First-principles data

With AMSET without the carriers' screening of phonons (r2SCAN's bands fitted to HSE06's, with spin-orbit coupling), we obtain for Ta2Ni3Se8 (Pbam) a mobility of holes at 300 K by AMSET of 100 cm²/(V s), a peak power factor with holes at 300 K by AMSET of 23.4 μW/(cm K²), a Seebeck coefficient with 10¹⁹ holes per cm³ at 300 K by AMSET of 385 μV/K, a peak figure of merit with holes at 300 K for an assumed lattice of 0.57, a mobility of holes at 300 K by AMSET along the second-best axis of 85 cm²/(V s) and a rate at which polar phonons scatter holes in the pure crystal at 300 K of 19.1 per ps.